DFT results

With DFT (r2SCAN), we obtain for samarium oxyfluoride (SmOF) (#62) a maximum phonon frequency of 600 cm⁻¹, a frequency of the uppermost LO branch as q → 0 of 600 cm⁻¹, an average phonon wavenumber of 273 cm⁻¹, a Debye characteristic temperature from the first moment of the phonon spectrum of 524 K, a maximum phonon gap of 45 cm⁻¹ and a zero-point energy of 50.8 meV atom⁻¹.